DFT results

crystal; symmetry; case; method; remark; result; lab value
CdZnO2; Pna21; N on O's site, site 4a at 0.1 0.14 0.41, in the growth that favours it most; r2SCAN with HSE06 band edges; -; defect formation energy E^f for a mid-gap Fermi level 3.09 eV; -
La2SeS2; Cmc21; -; r2SCAN+rVV10; -; electron effective mass m* 0.46 m0; -
beta-tellurium(VI) oxide; -; -; PBEsol+D3(BJ); -; static dielectric constant 14.0; -
β-AlIn0.25Ga0.75O3/β-Al1.25Ga0.75O3 on β-Al1.25Ga0.75O3(010); -; -; a dielectric-dependent hybrid+SOC; -; "electron barrier from β-AlIn0.25Ga0.75O3 into β-Al1.25Ga0.75O3 0.789 eV; computed band gap of β-AlIn0.25Ga0.75O3 5.961 eV; computed band gap of β-Al1.25Ga0.75O3 6.737 eV"; -
K4Ge(P2S6)2; C2/c; -; DFT-HSE06; -; computed E_gap 3.16 eV; K4Ge(P2S6)2 (monoclinic): band gap = 3.0 eV (single crystal)
Ba2Sr2SeSTe2; Pmm2; 1 + 1 superlattice; DFT-HSE06; -; computed E_gap 2.43 eV; -
Ag2AuIn; I4/mmm; -; DFT-r2SCAN; -; "Ag-site field-gradient asymmetry parameter 0.23; principal EFG component V_zz at the In site 1.23 ×10²¹ V/m²; In-site field-gradient asymmetry parameter 0.17; magnitude of C_Q(In) 22.9 MHz; highest-frequency In NQR line 3.81 MHz"; -
VFeRhIr; I-4m2; 193Ir Mössbauer spectroscopy; DFT-r2SCAN; -; isomeric shift of iridium referred to Ir metal 1.18 mm/s; -
B2AsP; P-4m2; V_B center; r2SCAN with HSE06 band edges; further charges may be stable; "acceptor ionization energy (0/-) 0.86 eV; acceptor level (0/-) below E_c 0.95 eV; double acceptor level (-/2-) above E_v 1.34 eV; double acceptor level (-/2-) below E_c 0.46 eV"; -
RbCuMnS2; I-4m2; -; DFT-r2SCAN; -; "principal EFG component V_zz at the Rb site -2.02 ×10²¹ V/m²; Rb-site field-gradient asymmetry parameter 0.01; magnitude of C_Q(Rb) 6.52 MHz; highest-frequency Rb NQR line 3.26 MHz; principal EFG component V_zz at the Cu site 0.06 ×10²¹ V/m²; Cu-site field-gradient asymmetry parameter 0.05"; -
CoNiP; P4/nmm; +3% biaxial strain in the (100) plane, other dimensions held; OFR2; doubtful: the average over energy may be far from the value at the Fermi level itself, and can even change the other way; D(E) averaged from about 0.2 eV below to about 0.2 eV above E_F 0.229 states/eV per atom; -
Rb2ZnSnTe4; I-42m; -; r2SCAN+rVV10; -; "magnitude of C_Q(Zn) 2.18 MHz; highest-frequency Zn NQR line 0.655 MHz; principal EFG component V_zz at the Sn site -2.12 ×10²¹ V/m²; Sn-site field-gradient asymmetry parameter 0.00; principal EFG component V_zz at the Te site 47.0 ×10²¹ V/m²; Te-site field-gradient asymmetry parameter 0.65"; -
Zn3B7O13F; R3c; -; DFT-r2SCAN; -; "hole effective mass m_h* in the (001) plane 10 m0; hole effective mass along the c axis 4.1 m0"; -
MnTe2O5; Pbcn; -; r2SCAN+U; -; "highest lattice vibrational frequency 786 cm⁻¹; first moment of the normalized phonon density of states 313 cm⁻¹; first-moment Debye temperature 600 K; largest phonon band gap 59 cm⁻¹; ZPVE 58.2 meV atom⁻¹; c_v at 298 K 0.410 J/(g K)"; -
RbCrF4; C2/c; -; r2SCAN+U; -; electron effective mass m* 1.50 m0; -
Bi3Sb3Se2Te7; P1; -; DFT (LDA); -; "computed largest eigenvalue gap in the neighborhood of the Fermi level 0.319 eV; computed electronic gap between occupied and empty levels 0.319 eV"; -